Computed values

[r²SCAN, from the optical spectrum] FeSiB (C2/m): plasma energy of the free electrons = 1.70 eV
[r²SCAN+rVV10, from the optical spectrum] In5SnO8 (F-43m): plasma energy of the free electrons = 2.00 eV
[r²SCAN+rVV10, from the optical spectrum] Mg2ScS3 (P-3m1): plasma energy of the free electrons = 3.22 eV
[r²SCAN, from the optical spectrum] La2YIr (Pnma): plasma energy of the free electrons = 2.03 eV